## TiSnSe$_{2}$S (space group Pnma)
HSE06+D3 results
net moment per formula unit: 0.00 μB

## La$_{2}$Ni$_{3}$MnPb$_{4}$ (space group P$\bar{4}$m2)
r²SCAN results
remark: not the ground state
net moment per formula unit: 4.21 μB

## Zr5S7 (space group P-1)
r²SCAN results
net moment per formula unit: 0.00 μB

## TbNiSb (space group F$\bar{4}$3m)
GGA-PBEsol results
remark: other calculations of this phase find no net moment
net moment per formula unit: 6.00 μB

## CsSc$_{3}$Th$_{2}$Se$_{6}$ (space group R$\bar{3}$m)
r²SCAN results
net moment per formula unit: 0.00 μB

## K$_{2}$NaPdF$_{6}$ (space group I4/mmm)
r²SCAN results
net moment per formula unit: 0.00 μB

## Ta$_{2}$AlCo$_{5}$ (space group C222)
GGA-PBEsol results
remark: another spin order may be lower
net moment per formula unit: 1.69 μB

## CoNiCl6 (space group P-31m)
BEEF-vdW results
remark: another spin order may be lower
net moment per formula unit: 1.00 μB

## Cs$_{6}$MgTe$_{4}$ (space group P6$_{3}$mc)
r2SCAN+rVV10 results
net moment per formula unit: 0.00 μB

## Lu$_{2}$MnO$_{4}$ (space group Fd$\bar{3}$m)
r²SCAN results
net moment per formula unit: 0.00 μB

## InGa$_{3}$BiSb$_{3}$ (space group R3m)
r²SCAN results
net moment per formula unit: 0.00 μB

## AuIn (space group P6$_{3}$/mmc)
r²SCAN results
net moment per formula unit: 0.00 μB

## VNi$_{2}$Te$_{6}$ (space group C2/m)
HSE results
remark: another spin order may be lower
net moment per formula unit: 1.9 μB

## K2Tl2Al3F13 (space group P21/m)
r2SCAN+rVV10 results
net moment per formula unit: 0.00 μB

## PbZn$_{2}$PI$_{3}$ (space group Amm2)
r2SCAN+rVV10 results
net moment per formula unit: 0.00 μB

## delafossite CuRhO$_{2}$ (space group R$\bar{3}$m)
HSE results
net moment per formula unit: 0.00 μB

## Re$_{2}$AsO$_{6}$ (space group C2/c)
r²SCAN results
net moment per formula unit: 0.00 μB

## Li$_{3}$AlAs$_{2}$ (space group I$\bar{4}$2d)
r²SCAN results
net moment per formula unit: 0.00 μB

## RbBa16V7I48 (space group P-1)
r2SCAN+U+rVV10 results
remark: the magnetic order is undecided
net moment per formula unit: 20.00 μB

## KCuUSe$_{3}$ (space group Cmcm)
r2SCAN+rVV10 results
remark: the magnetic order is undecided
net moment per formula unit: 2.00 μB

## ScPtB$_{4}$ (space group Cmmm)
r²SCAN results
net moment per formula unit: 0.00 μB

## SrReN$_{3}$ (space group C2/c)
r2SCAN+rVV10 results
net moment per formula unit: 0.00 μB

## CrRh4Zn3 (space group P4/mmm)
r²SCAN results
net moment per formula unit: 0.00 μB

## Fe$_{12}$SiB$_{5}$ (space group Immm)
r²SCAN results
net moment per formula unit: 27.19 μB

## Cu$_{6}$CoNi (space group P$\bar{6}$m2)
MGGAC results
remark: another spin order may be lower
net moment per formula unit: 2.17 μB

## Ag$_{2}$Fe$_{2}$Rh$_{8}$Al$_{3}$Ga (space group I4/mmm)
GGA-PBEsol results
remark: another spin order may be lower
net moment per formula unit: 8.91 μB

## NiBe5 (space group F-43m)
r²SCAN results
net moment per formula unit: 0.00 μB

## L12 CoNi3 (space group Pm-3m)
r²SCAN results
net moment per formula unit: 4.18 μB

## Li$_{7}$Sn (space group Pm$\bar{3}$)
r²SCAN results
net moment per formula unit: 0.00 μB

## LaCo4Sn6 (space group I-42m)
r²SCAN results
net moment per formula unit: 2.14 μB

## GdNi (space group Cmcm)
PBE0 results
net moment per formula unit: 7.4 μB

## CoNi$_{3}$Be$_{4}$ (space group I4/mmm)
r²SCAN results
net moment per formula unit: 0.00 μB